(121)-oriented In2Cr3F8 surface [P-1, triclinic], 4 F termination above InCr, from the bulk band edges by r2SCAN+U+rVV10 -> CBM depth below vacuum 3.00 eV
CuAl [P21/m], (10-3) surface, ending in CuAl over CuAl by r2SCAN meta-GGA -> surface energy σ 1.54 J/m2
La2Zn4AlGe3 [P-4m2] by r2SCAN meta-GGA -> mean atomic volume 19.7 Å³ per atom
TiTaSe4 [P2/m, monoclinic] by r2SCAN+rVV10 -> CIELAB lightness L* 65, CIELAB a* (+ red, − green) 7, b* value 17, colour coordinate C* (CIELAB) 18
TaAl [P4/mmm, tetragonal], constrained to the TaRu lattice by r2SCAN+SOC -> electronic density of states near the Fermi level (within about 0.2 eV) 0.641 states/eV per atom
Ba3Er2Cu2PtO10 [C2/m, monoclinic] by r2SCAN meta-GGA -> mass-specific isochoric heat capacity at 298 K 0.303 kJ/(kg K)
CuGeSiP3 [Cc] by SOGGA11 (remark: doubtful: it includes the strain energy of another functional's geometry) -> E_form -0.15 eV/atom
Na2PbUTe4 [P2/m, monoclinic] by r2SCAN+rVV10 shifted to the HSE06 gap -> static refractive index n(0) 2.84, ion-clamped dielectric constant 8.05, 589 nm refractive index 3.53, long-wavelength refractive-index anisotropy 0.287, Δn(589 nm) 1.244, energy at which direct absorption first reaches 1 per micrometre 1.79 eV